Within r2SCAN shifted to the HSE06 gap, ZnAl2S4 (I-42m) is found to have a refractive index at 589 nm (E ⊥ c) of 2.25 and a RI at 589 nm (along c) of 2.27. Fr5AuH4 (Immm) was studied in r2SCAN+rVV10 shifted to the HSE06 gap, where its n (E ∥ a, λ = 589 nm) equals 2.14, its index of refraction for b-polarized light (589 nm) equals 2.13 and its RI at 589 nm (along c) equals 2.10. NiV2O6 (Amm2) was studied in r2SCAN+U shifted to the HSE06 gap, where its n (E ∥ a, λ = 589 nm) equals 2.15, its index of refraction for b-polarized light (589 nm) equals 2.03 and its RI at 589 nm (along c) equals 2.17. Within r2SCAN+U shifted to the HSE06 gap, KNiCl3 (P6_3/mmc) is found to have a refractive index at 589 nm (E ⊥ c) of 1.75 and a RI at 589 nm (along c) of 1.79. ThB4O8 (C2/c) was studied in r2SCAN shifted to the HSE06 gap, where its 589 nm refractive index along an indicatrix axis inclined at 4° to a equals 1.82, its index of refraction for b-polarized light (589 nm) equals 1.83 and its refractive index at 589 nm for light polarized nearly perpendicular to the ab plane equals 1.84. Within r2SCAN shifted to the HSE06 gap, α-Gd2Mo3O12 is found to have an index of refraction for b-polarized light (589 nm) of 2.12, a 589 nm refractive index along an indicatrix axis inclined at 45° to a of 2.19 and a principal refractive index at 589 nm (axis inclined 26° to c) of 2.23. When Gd2Mo3O12 (orthorhombic, class mm2, Pba2) is measured, the refractive index is 1.848 (single crystal, at 633 nm, in the basal plane, 300 K). Within r2SCAN+U shifted to the HSE06 gap, Na4MnO4 (P-1) is found to have a principal refractive index at 589 nm (axis inclined 29° to c) of 1.76, a principal refractive index at 589 nm (axis close to the bc-plane normal) of 1.82 and a refractive index at 589 nm for light polarized at 30° to b of 1.94. Within r2SCAN+U+rVV10 shifted to the HSE06 gap, LiTlFeCl5 (C2/c) is found to have a 589 nm refractive index along an indicatrix axis inclined at 26° to a of 1.96, a principal refractive index at 589 nm (axis inclined 46° to c) of 1.99 and an index of refraction for b-polarized light (589 nm) of 2.01. Li4NiSi2O7 (P1) was studied in r2SCAN+U shifted to the HSE06 gap, where its refractive index at 589 nm for light polarized at 37° to b equals 1.65, its 589 nm refractive index along an indicatrix axis inclined at 30° to a equals 1.67 and its principal refractive index at 589 nm (axis inclined 34° to c) equals 1.68. InNb2F11 (Ibam) was studied in r2SCAN shifted to the HSE06 gap, where its n (E ∥ a, λ = 589 nm) equals 1.63, its index of refraction for b-polarized light (589 nm) equals 1.71 and its RI at 589 nm (along c) equals 1.72. K3PuF6 (P21/c) was studied in r2SCAN shifted to the HSE06 gap, where its index of refraction for b-polarized light (589 nm) equals 1.43, its refractive index at 589 nm for light polarized nearly perpendicular to the ab plane equals 1.44 and its 589 nm refractive index along an indicatrix axis inclined at 7° to a equals 1.44. anatase-type ZrO2 (I41/amd) was studied in r2SCAN shifted to the HSE06 gap, where its refractive index at 589 nm (E ⊥ c) equals 2.00 and its RI at 589 nm (along c) equals 1.98. Measurements on ZrO2 (cubic, Fm-3m) find a refractive index of 2.17. Measurements on ZrO2 (phase not stated) find a refractive index of 2.1 (at 633 nm).